Computed values

According to r2SCAN+SOC, holes in Nb2NiRuSn2 (I-42d) (remark: The undoped crystal's own electrons and holes change the coefficient by 10 μV/K or more up to 10¹⁹ per cm³ at 600 K and up to 10²⁰ at 900 K, and the second set's often at heavier doping and lower temperature too. Those values, of which some even have their sign reversed, hang on the gap, and on giving electrons and holes the same relaxation time. HSE06 gives these bands a gap of 0.58 eV) has a Seebeck coefficient at 900 K (doping 1e+18 per cm³) of -38 μV/K, a Seebeck coefficient at 900 K (doping 1e+19 per cm³) of 58 μV/K, a Seebeck coefficient at 900 K (doping 1e+20 per cm³) of 287 μV/K and a Seebeck coefficient at 900 K (doping 1e+21 per cm³) of 192 μV/K.
According to r2SCAN+rVV10 with HSE06 band edges, Te vacancy in Bi6SiTe10 (R-3m) (site 6c at 0 0 0.18) (remark: further charges may be stable; By its imaginary polar vibration the perfect crystal would distort at 0 K, and these numbers are for the undistorted form) has a unpaired electrons (charge +2) of 0.00, a unpaired electrons (charge +1) of 1, a unpaired electrons (charge 0) of 0.00 and a unpaired electrons (charge -2) of 0.00.
At the PBEsol+DMFT level, tetragonal Pt2NiGa (No. 123) shows a largest lasting moment of a d shell in the paramagnet of 0.353 μB, a largest instantaneous moment of a d shell of 1.043 μB and a mass enhancement of the quasiparticles of 1.778.
At the r2SCAN+SOC level, mobile holes (h⁺) in tetragonal Ba2HfO4 (No. 139) shows a highest power factor over relaxation time (300 K) of 22 ×10¹⁰ W/(m K² s), a highest power factor over relaxation time (600 K) of 40 ×10¹⁰ W/(m K² s) and a highest power factor over relaxation time (900 K) of 46 ×10¹⁰ W/(m K² s).
According to r2SCAN+rVV10, the cubic Sn4PoSe3(100) surface (No. 221) has a surface energy of 0.24 J/m².
At the r2SCAN level, the L10-ordered MnGa(101) surface (MnGa termination above MnGa) shows a tensile surface stress averaged over directions of 1.4 N/m.
According to r2SCAN with HSE06 band edges, La on Y's site in LaY3O6 (C2) (site 4c at 0.24 0.28 0.74, in the growth that favours it most) (remark: further charges may be stable) has a formation energy with Fermi level at valence band top (charge 0) of 0.07 eV and a formation energy with Fermi level at valence band top (charge -1) of 4.93 eV.
At the PET-OMat-S (machine-learned potential) level, tetragonal SrVMnP2 (No. 119) shows a formation energy of -0.82 eV per atom.
According to r2SCAN+U, monoclinic Li2FeV(PO4)2 (No. 11) has an electron mass (along b) of 6.5 m_e and an electron mass (at 7° from a) of 49 m_e.
At the r2SCAN+rVV10 level, BaZnOS(010) covered by AlTi4N3(0001) (remark: this method failed a lab check: work of separation) shows a work of separation of 1.82 J/m².
At the r2SCAN+rVV10 level, the tetragonal MgZn3Te4(102) surface (No. 121) shows a surface energy of 0.44 J/m².
According to r2SCAN+rVV10, Pm-3m FeCo(110) on Fm-3m KH(110) (remark: this method failed a lab check: work of separation) has a work of separation of 1.26 J/m².